DFT results

At the r2SCAN + SOC level, holes in AgInTe2 [I-42d] (remark: The undoped crystal's own electrons and holes change the coefficient by 10 μV/K or more up to 10¹⁸ per cm³ at 600 K and up to 10¹⁹ at 900 K, and the second set's often at heavier doping and lower temperature too. Those values, of which some even have their sign reversed, hang on the gap, and on giving electrons and holes the same relaxation time. r2SCAN usually makes a gap too narrow. HSE06 gives these bands a gap of 0.79 eV) shows a Seebeck coefficient S at T = 300 K and doping concentration 1e+18 cm⁻³ of 416 μV K⁻¹, a Seebeck coefficient S at T = 300 K and doping concentration 1e+19 cm⁻³ of 237 μV K⁻¹, a Seebeck coefficient S at T = 300 K and doping concentration 1e+20 cm⁻³ of 100 μV K⁻¹ and a Seebeck coefficient S at T = 300 K and doping concentration 1e+21 cm⁻³ of 30 μV K⁻¹.

According to DFT (r2SCAN), RbCrSe2 [R-3m] (↑↑↓↓) has a net magnetic moment μ of 0.00 μB per atom.

At the DFT (r2SCAN) level, the N_O-F_i associate in monoclinic hafnium dioxide [P21/c] (remark: N_O–F_i(+3) can rearrange into a lower defect; the host may rearrange around N_O–F_i(+3); N_O–F_i(+2) can rearrange into a lower defect; the host may rearrange around N_O–F_i(+2); N_O–F_i can rearrange into a lower defect) shows a (+3/+2) CTL above the VBM of 0.80 eV.

According to r2SCAN+rVV10 with HSE06 band edges, H_i in La2MgZnTe5 [Cmc21] has a zero-phonon line for hole capture in charge state 0 of 0.83 eV and a lattice relaxation energy for hole capture by the 0 charge state of 0.63 eV.

At the r2SCAN+rVV10 level, TlMn3S6 [P-3m1] shows a partial DOS of Tl 6s states at EF per eV and Tl atom of 0.050, a partial DOS of Tl 6p states at EF per eV and Tl atom of 0.40, a partial DOS of Mn 3d states at EF per eV and Mn atom of 0.32 and a partial DOS of S 3p states at EF per eV and S atom of 0.21.

At the r2SCAN+rVV10 level, C12H11N3O2 [P-1] shows an elastic stiffness constant C11 of 31.7 GPa, an elastic stiffness constant C12 of 9.5 GPa, an elastic stiffness constant C13 of 12.0 GPa, an elastic stiffness constant C22 of 15.2 GPa, an elastic stiffness constant C23 of 6.0 GPa and an elastic stiffness constant C33 of 33.6 GPa.

At the DFT (r2SCAN) level, AlB [R-3m] shows a V/N of 10.5 Å³ per atom.

According to DFT (r2SCAN), TiMoN [P4/nmm] has a ρλ along the worst axis of 11.2 ×10⁻¹⁶ Ω m².